Simulation summary

Compound, Space group, Theory, Result
Ca₂HgUS₆, "R3, #146", r2SCAN+rVV10, mean Bader charge (Ca) 1.53 e; mean Bader charge (Hg) 0.62 e; mean Bader charge (U) 2.20 e; mean Bader charge (S) -0.98 e
WCrNi14, P4/mmm, r²SCAN, mean Bader charge (W) 0.81 e; mean Bader charge (Cr) 0.90 e; mean Bader charge (Ni) -0.12 e
Ni3Pd13, Amm2, r²SCAN, mean Bader charge (Ni) 0.41 e; mean Bader charge (Pd) -0.10 e
Ti₄CAs₂P, "P3̄m1, #164", r²SCAN, mean Bader charge (Ti) 1.54 e; mean Bader charge (C) -2.00 e; mean Bader charge (As) -1.27 e; mean Bader charge (P) -1.62 e
Zr₂ZnSb₃, "P4̄m2, #115", r²SCAN, mean Bader charge (Zr) 1.44 e; mean Bader charge (Zn) -0.14 e; mean Bader charge (Sb) -0.91 e
Ca₂ZnN, "Cmcm, #63", r²SCAN, mean Bader charge (Ca) 1.37 e; mean Bader charge (Zn) -0.73 e; mean Bader charge (N) -2.02 e
Na₂AgAlP₂, "Ibam, #72", r²SCAN, mean Bader charge (Na) 0.83 e; mean Bader charge (Ag) -0.02 e; mean Bader charge (Al) 2.15 e; mean Bader charge (P) -1.90 e
Ag₃GeF₉, "C2/c, #15", r²SCAN, mean Bader charge (Ag) 1.15 e; mean Bader charge (Ge) 2.79 e; mean Bader charge (F) -0.69 e
RbLaCl4, Pnma, r2SCAN+rVV10, mean Bader charge (Rb) 0.86 e; mean Bader charge (La) 2.14 e; mean Bader charge (Cl) -0.75 e
Cs₈Au₃Cl₄, "C2/m, #12", r2SCAN+rVV10, mean Bader charge (Cs) 0.78 e; mean Bader charge (Au) -0.82 e; mean Bader charge (Cl) -0.86 e
Y₂AgP₂O, "C2/m, #12", r²SCAN, mean Bader charge (Y) 1.98 e; mean Bader charge (Ag) -0.08 e; mean Bader charge (P) -1.22 e; mean Bader charge (O) -1.44 e
Bi₂CdNpO₈, "Cmmm, #65", r²SCAN, mean Bader charge (Bi) 2.29 e; mean Bader charge (Cd) 1.38 e; mean Bader charge (Np) 2.82 e; mean Bader charge (O) -1.10 e
Mn₃Ni₇Ge₂, "I4/mmm, #139", r²SCAN, mean Bader charge (Mn) 0.70 e; mean Bader charge (Ni) -0.25 e; mean Bader charge (Ge) -0.16 e
Sr₂TaN₃, "Cmcm, #63", r²SCAN, mean Bader charge (Sr) 1.47 e; mean Bader charge (Ta) 2.40 e; mean Bader charge (N) -1.78 e
Tm₂Co₃Si₅, "C2/c, #15", r²SCAN, mean Bader charge (Tm) 1.61 e; mean Bader charge (Co) -0.81 e; mean Bader charge (Si) -0.16 e
Zr₂CN, "C2/c, #15", r²SCAN, mean Bader charge (Zr) 2.02 e; mean Bader charge (C) -2.14 e; mean Bader charge (N) -1.91 e